Calculated properties

- Cs₃Cu₂MnCl₈ in P2₁/m, no. 11: HSE06 sizes of the largest moments within atomic spheres (Mn) 4.43 μB, sizes of the largest moments within atomic spheres (Cu) 0.36 μB